Calculated properties

Calculations on a-Zr50N31Al19 with DFT-r2SCAN (remark: a learned potential made the glass; this method failed its lab check) yield a total thermal conductivity (300 K) of 3.08 W/m·K, an electron thermal conductivity at 300 K of 2.52 W/m·K and a vibrational contribution to the thermal conductivity at 300 K of 0.56 W/m·K. With DFT-r2SCAN, we obtain for Ba2CaPtO6 (Fm-3m, No. 225) a density of states at the Fermi energy including spin-orbit interaction of 0.29 per eV per atom. Calculations on delafossite YCuO2 (R-3m) with DFT-r2SCAN yield a ⟨ε_static⟩ of 10.2, a mean polar phonon frequency of 55 meV and an average phonon energy of 38 meV. With HSE06+BSE, we obtain for wurtzite BeS (at 1.5 GPa) an E_B of the lowest-lying direct exciton of 0.432 eV and a n at 589 nm including e–h interaction of 2.491. With DFT-r2SCAN, we obtain for orthorhombic-I ZrO2 an energy above the convex hull of 13 meV/atom, an atomisation energy per atom of 7.52 eV per atom and a ρ_calc of 6.04 g/cc. As measured, ZrO2 (phase not stated) has a cohesive energy of 7.7 eV per atom (heat of atomization, solid oxide) and a density of 5.89 g/cm³. Calculations on Sr6Bi2NS (Fm-3m, No. 225) with r2SCAN+rVV10 yield a reflectivity at 450 nm of 37 %, a reflectivity at 550 nm of 29 %, a reflectivity at 633 nm of 22 % and a reflectivity at 650 nm of 21 %. Calculations on K2PuBr4Cl2 (C2/m) with r2SCAN+U yield an energy above the convex hull of 20 meV/atom and a ρ_calc of 3.86 g/cc. Calculations on an In2Se3-tet/Bi2Te3 heterobilayer with r2SCAN+rVV10 yield an interlayer binding energy of 12.60 meV/Å^2 and an interlayer spacing of 3.599 Å. With DFT-r2SCAN, we obtain for K3NaZn2Se4 (Cm) an avg. NN distance at the Na site (8 neighbors) of 3.304 Å. With DFT-PBEsol, we obtain for MgInAlO4 (R3m, No. 160) a single-crystal elastic constant C13 of 113.9 GPa, a single-crystal elastic constant C33 of 267.6 GPa, a single-crystal elastic constant C44 of 69.68 GPa, a VRH Poisson's ratio of 0.322, a longitudinal sound velocity v_l (polycrystalline) of 7.243 km/s and a speed of sound (shear waves, polycrystal) of 3.714 km/s. With DFT-r2SCAN, we obtain for ScZrNiZn (F-43m, No. 216) a theoretical E_g of 0.0 eV. With r2SCAN+rVV10 shifted to the HSE06 gap, we obtain for BiTeSe (C2/m, No. 12) a n_∞ of 4.29, an ε_∞ of 18.4, a refractive index n (λ = 589 nm) of 4.34, a long-wavelength refractive-index anisotropy of 1.630, a birefringence Δn at 589 nm of 1.018 and a threshold energy for direct absorption of 1 per micrometer of 0.76 eV. With DFT-r2SCAN, we obtain for ordered Hf0.75Zr0.25O2 (P1, No. 1) an α_e of 3.36, a polaron binding energy E_pol (electron) of 271 meV, a dimensionless Fröhlich hole–phonon coupling constant of 3.34, an E_bind of the hole polaron of 269 meV and a hole polaron effective mass of 5.0 m_0. Calculations on Ca2CeHfN4 (P2/m) with DFT-r2SCAN yield a theoretical E_g of 1.1 eV. Calculations on Y2Co12Si7 (P-6) with DFT-r2SCAN yield a stiffness coefficient c11 of 287 GPa, a stiffness coefficient c12 of 149 GPa, a stiffness coefficient c13 of 121 GPa, a stiffness coefficient c33 of 261 GPa and a stiffness coefficient c44 of 114 GPa. Calculations on ordered W0.5Mo0.5S1.75Se0.25 (P3m1, No. 156) (+1.5% biaxial strain in the (0001) plane, other dimensions held) with r2SCAN+D3(BJ) yield an energy relative to the unstrained structure of 7.381 meV/atom and a mean in-plane normal stress in the tension-positive convention of 4.199 GPa.